| Formula | Space group | System | Method | Remark | Result |
|---|---|---|---|---|---|
| CdSnSb2 | I-42d | holes | r2SCAN with spin–orbit coupling | The undoped crystal's own electrons and holes change the coefficient by 10 μV/K or more up to 10¹⁹ per cm³ at 300 K, up to 10¹⁹ at 600 K and up to 10²⁰ at 900 K, and the second set's often at heavier doping and lower temperature too. Those values, of which some even have their sign reversed, hang on the gap, and on giving electrons and holes the same relaxation time. r2SCAN usually makes a gap too narrow | Seebeck coefficient at 300 K and a carrier concentration of 1e+18 cm⁻³ 20 uV/K; Seebeck coefficient at 300 K and a carrier concentration of 1e+19 cm⁻³ 173 uV/K; Seebeck coefficient at 300 K and a carrier concentration of 1e+20 cm⁻³ 68 uV/K |
| SnPtS4 | P2/m | negative charge carriers (e⁻) | HSE06 with spin–orbit coupling | - | Seebeck coefficient at 300 K and a carrier concentration of 1e+18 cm⁻³ -558 uV/K; Seebeck coefficient at 300 K and a carrier concentration of 1e+19 cm⁻³ -362 uV/K; Seebeck coefficient at 300 K and a carrier concentration of 1e+20 cm⁻³ -183 uV/K; Seebeck coefficient at 300 K and a carrier concentration of 1e+21 cm⁻³ -78 uV/K |
| SnMg2SiAs4 | I-4 | hole transport | HSE06 with spin–orbit coupling | - | Seebeck coefficient at 300 K and a carrier concentration of 1e+18 cm⁻³ 481 uV/K; Seebeck coefficient at 300 K and a carrier concentration of 1e+19 cm⁻³ 296 uV/K; Seebeck coefficient at 300 K and a carrier concentration of 1e+20 cm⁻³ 149 uV/K; Seebeck coefficient at 300 K and a carrier concentration of 1e+21 cm⁻³ 53 uV/K |
| hexagonal WSi2 | P6222 | negative charge carriers (e⁻) | r2SCAN with spin–orbit coupling | The undoped crystal's own electrons and holes change the coefficient by 10 μV/K or more up to 10¹⁹ per cm³ at 300 K, up to 10²⁰ at 600 K and up to 10²⁰ at 900 K, and the second set's often at heavier doping and lower temperature too. Those values, of which some even have their sign reversed, hang on the gap, and on giving electrons and holes the same relaxation time. HSE06 gives these bands a gap of 0.41 eV | Seebeck coefficient at 300 K and a carrier concentration of 1e+18 cm⁻³ -66 uV/K; Seebeck coefficient at 300 K and a carrier concentration of 1e+19 cm⁻³ -220 uV/K; Seebeck coefficient at 300 K and a carrier concentration of 1e+20 cm⁻³ -109 uV/K; Seebeck coefficient at 300 K and a carrier concentration of 1e+21 cm⁻³ -67 uV/K |
| TiZnLa2O6 | P21/c | hole transport | HSE06 with spin–orbit coupling | - | Seebeck coefficient at 300 K and a carrier concentration of 1e+18 cm⁻³ 562 uV/K; Seebeck coefficient at 300 K and a carrier concentration of 1e+19 cm⁻³ 369 uV/K; Seebeck coefficient at 300 K and a carrier concentration of 1e+20 cm⁻³ 210 uV/K; Seebeck coefficient at 300 K and a carrier concentration of 1e+21 cm⁻³ 101 uV/K |
| Ca2Al2O5 | Ima2 | electrons | r2SCAN with spin–orbit coupling | - | Seebeck coefficient at 300 K and a carrier concentration of 1e+18 cm⁻³ -402 uV/K; Seebeck coefficient at 300 K and a carrier concentration of 1e+19 cm⁻³ -211 uV/K; Seebeck coefficient at 300 K and a carrier concentration of 1e+20 cm⁻³ -68 uV/K |
| WSr2N3 | P-1 | hole transport | HSE06 with spin–orbit coupling | - | Seebeck coefficient at 300 K and a carrier concentration of 1e+18 cm⁻³ 716 uV/K; Seebeck coefficient at 300 K and a carrier concentration of 1e+19 cm⁻³ 517 uV/K; Seebeck coefficient at 300 K and a carrier concentration of 1e+20 cm⁻³ 320 uV/K; Seebeck coefficient at 300 K and a carrier concentration of 1e+21 cm⁻³ 129 uV/K |
| ordered Sn0.5Ge0.5Te | R3m | negative charge carriers (e⁻) | r2SCAN with spin–orbit coupling | The undoped crystal's own electrons and holes change the coefficient by 10 μV/K or more up to 10²⁰ per cm³ at 300 K, up to 10²⁰ at 600 K and up to 10²⁰ at 900 K, and the second set's often at heavier doping and lower temperature too. Those values hang on the overlap, and on giving electrons and holes the same relaxation time. r2SCAN can close a real gap. HSE06 gives these bands a gap of 0.05 eV | Seebeck coefficient at 300 K and a carrier concentration of 1e+18 cm⁻³ -60 uV/K; Seebeck coefficient at 300 K and a carrier concentration of 1e+19 cm⁻³ -81 uV/K; Seebeck coefficient at 300 K and a carrier concentration of 1e+20 cm⁻³ -122 uV/K; Seebeck coefficient at 300 K and a carrier concentration of 1e+21 cm⁻³ -41 uV/K |